r²SCAN run on Sc5Ga2Ge in I4/mcm finished: number of electrons in occupied 4s states per Ge atom = 1.5, normalized first moment of the occupied Ge 4s projected density of states about EF = -8.67 eV, number of electrons in occupied 4p states per Ge atom = 3.5, normalized first moment of the occupied Ge 4p projected density of states about EF = -2.49 eV
r²SCAN run on CoPtGa2 in P4/mmm finished: number of electrons in occupied 4p states per Ga atom = 2.3, normalized first moment of the occupied Ga 4p projected density of states about EF = -4.98 eV
r²SCAN run on Ag12GaAl6 in R-3 finished: number of electrons in occupied 4d states per Ag atom = 9.8, normalized first moment of the occupied Ag 4d projected density of states about EF = -5.60 eV, number of electrons in occupied 4s states per Ga atom = 1.5, normalized first moment of the occupied Ga 4s projected density of states about EF = -6.42 eV, number of electrons in occupied 4p states per Ga atom = 2.6, normalized first moment of the occupied Ga 4p projected density of states about EF = -3.41 eV
r2SCAN+U run on BaCuPdF6 in C2 finished: number of electrons in occupied 2p states per F atom = 5.7, mean energy of the filled fluorine 2p states measured from the valence band edge = -3.57 eV
r²SCAN run on Y4AuTeS2 in P2/m finished: number of electrons in occupied 4d states per Y atom = 2.2, normalized first moment of the occupied Y 4d projected density of states about EF = -3.10 eV, number of electrons in occupied 5d states per Au atom = 9.6, normalized first moment of the occupied Au 5d projected density of states about EF = -5.12 eV, number of electrons in occupied 5s states per Te atom = 1.6, normalized first moment of the occupied Te 5s projected density of states about EF = -12.60 eV
r²SCAN run on Rb2KCrH6 in Fm-3m finished: number of electrons in occupied 4p states per Rb atom = 6.0, mean energy of the filled rubidium 4p states measured from the valence band edge = -10.39 eV, number of electrons in occupied 3p states per K atom = 6.0, mean energy of the filled potassium 3p states measured from the valence band edge = -13.44 eV, number of electrons in occupied 3d states per Cr atom = 4.8, mean energy of the filled chromium 3d states measured from the valence band edge = -0.59 eV
r2SCAN+rVV10 run on Zr3SbSe8 in R-3m finished: number of electrons in occupied 4d states per Zr atom = 2.6, number of electrons in occupied 5s states per Sb atom = 1.7, normalized first moment of the occupied Sb 5s projected density of states about EF = -9.24 eV, number of electrons in occupied 5p states per Sb atom = 2.5, number of electrons in occupied 4p states per Se atom = 4.5, normalized first moment of the occupied Se 4p projected density of states about EF = -2.43 eV
r2SCAN+rVV10 run on Sr2YPaP4 in P2/m finished: number of electrons in occupied 4d states per Y atom = 1.9, number of electrons in occupied 6d states per Pa atom = 3.0, number of electrons in occupied 5f states per Pa atom = 1.6, mean energy of the filled protactinium 5f states measured from the valence band edge = -1.04 eV, number of electrons in occupied 3p states per P atom = 4.1, mean energy of the filled phosphorus 3p states measured from the valence band edge = -1.62 eV